With r²SCAN+rVV10, we obtain for the PrH2(110) [Fm-3m]/DyH2(111) [Fm-3m] interface a work of interfacial separation of 0.84 J m⁻², a smallest cross-interface atomic separation of 2.39 angstrom and a V_CPD of -1.12 eV.
With r²SCAN+rVV10, we obtain for Rh(111) deposited on Al-terminated Ti2AlC(0001) (remark: this method failed its lab check) a work of separation (WoS) of 4.79 J m⁻², a work of adhesion (limited to the metal's work of cohesion) of 4.79 J m⁻² and a contact angle of 37 degrees.
Calculations on Ni(111) deposited on TaN-terminated tungsten carbide-type TaN(10−11) with r²SCAN+rVV10 yield a work of separation (WoS) of 3.77 J m⁻², a work of adhesion (limited to the metal's work of cohesion) of 3.77 J m⁻², a contact angle of 58.3 degrees and an interface distance d_int of 1.92 angstrom.
With r²SCAN+rVV10, we obtain for the TaTe4(100) [P4/mcc]/RuAl(100) [Pm-3m] interface a work of interfacial separation of 3.28 J m⁻², a smallest cross-interface atomic separation of 2.52 angstrom and a V_CPD of 0.41 eV.
With r²SCAN+rVV10, we obtain for the Mg2SiO4(100) [Pnma]/CuBS2(103) [I-42d] interface a work of interfacial separation of 0.74 J m⁻², a smallest cross-interface atomic separation of 1.93 angstrom and an interface dipole (ID) of -1.72 eV.
With r²SCAN+rVV10, we obtain for I-42d AgInS2(110) on Pm-3m TlBr(110) a work of interfacial separation of 0.52 J m⁻², a smallest cross-interface atomic separation of 2.69 angstrom and an interface dipole (ID) of 0.92 eV.
With r²SCAN+rVV10, we obtain for the Zr5Ge3(10-10) [P63/mcm]/W(110) [Im-3m] interface a work of interfacial separation of 4.91 J m⁻², a smallest cross-interface atomic separation of 2.52 angstrom and a V_CPD of -0.592 eV.
Calculations on the ScB12(110) [Fm-3m]/AlSb(110) [F-43m] interface with r²SCAN+rVV10 (remark: this method failed a lab check: work of separation) yield a work of interfacial separation of 1.93 J m⁻².
Calculations on the GaAs(100) [F-43m]/BaZnOS(010) [Cmcm] interface with r²SCAN+rVV10 yield a work of interfacial separation of 0.548 J m⁻², a smallest cross-interface atomic separation of 2.62 angstrom and an interface dipole (ID) of 0.546 eV.
Calculations on F-43m BN(110) on Pna21 MgSiN2(010) with r²SCAN+rVV10 yield a work of interfacial separation of 0.93 J m⁻², a smallest cross-interface atomic separation of 1.46 angstrom and an interface dipole (ID) of 1.35 eV.
With r²SCAN+rVV10, we obtain for Pb(111) deposited on ZrN(001) a work of separation (WoS) of 1.25 J m⁻², a work of adhesion (limited to the metal's work of cohesion) of 0.93 J m⁻² and a contact angle of 0 degrees.
Calculations on the NaF(100) [Fm-3m]/KPrO2(10-14) [R-3m] interface with r²SCAN+rVV10 yield a work of interfacial separation of 0.399 J m⁻², a smallest cross-interface atomic separation of 2.48 angstrom and an interface dipole (ID) of -0.0213 eV.
With r²SCAN+rVV10, we obtain for the ScTaO4(010) [P2/c]/Al2O3(01-12) [R-3c] interface a work of interfacial separation of 2.47 J m⁻², a smallest cross-interface atomic separation of 1.87 angstrom and an interface dipole (ID) of -0.859 eV.
Calculations on the Al(111) [Fm-3m]/TbPO4(110) [I41/amd] interface with r²SCAN+rVV10 (remark: this method failed a lab check: work of separation) yield a work of interfacial separation of 0.558 J m⁻².
Calculations on the CoSi2(111) [Fm-3m]/NiSi2(111) [Fm-3m] interface with r²SCAN+rVV10 yield a work of interfacial separation of 3.47 J m⁻², a smallest cross-interface atomic separation of 2.23 angstrom and a V_CPD of 0.541 eV.
With r²SCAN+rVV10, we obtain for the NaN3(01-12) [R-3m]/HfO2(001) [P42/nmc] interface a work of interfacial separation of 0.76 J m⁻², a smallest cross-interface atomic separation of 2.26 angstrom and an interface dipole (ID) of -2.08 eV.
With r²SCAN+rVV10, we obtain for the LaTaO4(100) [P21/c]/KTaO3(110) [Pm-3m] interface a work of interfacial separation of 1.15 J m⁻², a smallest cross-interface atomic separation of 2.45 angstrom and an interface dipole (ID) of 0.85 eV.
With r²SCAN+rVV10, we obtain for the ZrO2(001) [P42/nmc]/BaSiF6(10-10) [R-3m] interface a work of interfacial separation of 0.459 J m⁻², a smallest cross-interface atomic separation of 2.21 angstrom and an interface dipole (ID) of 0.680 eV.
With r²SCAN+rVV10, we obtain for P4/nmm AgLaOS(001) on P31c Si3N4(10-10) a work of interfacial separation of 1.71 J m⁻², a smallest cross-interface atomic separation of 2.07 angstrom and an interface dipole (ID) of -0.0564 eV.
With r²SCAN+rVV10, we obtain for TiN(001) deposited on β-gallia-type Ga2O3(100) (remark: this method failed its lab check) a work of separation (WoS) of 0.73 J m⁻², a work of adhesion (limited to the metal's work of cohesion) of 0.73 J m⁻² and a contact angle of 126 degrees.
Calculations on the FePt(101) [P4/mmm]/HfMo2(111) [Fd-3m] interface with r²SCAN+rVV10 yield a work of interfacial separation of 4.80 J m⁻², a smallest cross-interface atomic separation of 2.45 angstrom and a V_CPD of 1.11 eV.
Calculations on P4/mbm Hf3Ge2(100) on Fm-3m ThN(100) with r²SCAN+rVV10 yield a work of interfacial separation of 2.95 J m⁻², a smallest cross-interface atomic separation of 2.13 angstrom and a V_CPD of 0.92 eV.
With r²SCAN+rVV10, we obtain for the TiAlN2(001) [P4/mmm] [rock salt (100)]/PbF2(111) [Fm-3m] interface (remark: this method failed a lab check: work of separation) a work of interfacial separation of 1.70 J m⁻².
Calculations on the Ca2Sn(101) [Pnma]/CsAgO(100) [I4/m] interface with r²SCAN+rVV10 yield a work of interfacial separation of 1.00 J m⁻², a smallest cross-interface atomic separation of 2.09 angstrom and an interface dipole (ID) of 2.37 eV.